{"compound": "HfTiFe2Rh2Al2", "space_group": "P-4m2", "method": "r²SCAN", "energy above hull [meV/atom]": 38, "cohesive energy [eV/atom]": 5.49, "density [g/cm³]": 9.07, "formation energy with spin-orbit coupling [eV/atom]": -0.692}
{"compound": "BiScBr6", "space_group": "C2", "method": "r²SCAN+rVV10", "formation energy [eV per atom]": -1.38}
{"compound": "CsAgI2", "space_group": "I4/mcm", "method": "r²SCAN+rVV10", "theoretical least direct gap with spin-orbit coupling [eV]": 2.89}
{"compound": "Zn2Ni3O8", "space_group": "P63mc", "system": "at 300 K", "method": "r²SCAN+U", "lattice thermal conductivity within one 100 nm grain (a) [W/(m K)]": 9.3, "lattice thermal conductivity within one 100 nm grain (b) [W/(m K)]": 9.3, "lattice thermal conductivity within one 100 nm grain (c) [W/(m K)]": 4.8}
{"compound": "MgCo2Cl6", "space_group": "C2/m", "method": "r²SCAN+U+rVV10 shifted to the HSE06 gap", "onset of direct absorption at 1 per μm [eV]": 4.59, "theoretical onset above band gap [eV]": 0.08, "onset of direct absorption at 10 per μm [eV]": 4.78, "direct absorption at 589 nm [per μm]": 0.00, "efficiency of an ideal solar cell 0.5 μm thick by direct absorption [%]": 0.0}
{"compound": "Ba2IrSiO6", "space_group": "Fm-3m", "method": "r²SCAN, with independent particles", "film's extinction coefficient k at 248 nm": 0.52, "film's refractive index n at 248 nm": 2.18}
{"compound": "AgAlGe2O6", "space_group": "C2/c", "system": "missing silver atom", "method": "r²SCAN with HSE06 band edges", "remark": "further charges may be stable", "unpaired electrons (charge 0)": 1, "unpaired electrons (charge -1)": 0.00}
{"compound": "Nb3WTe8", "system": "nanosheet", "method": "r²SCAN", "theoretical band gap [eV]": 0.00}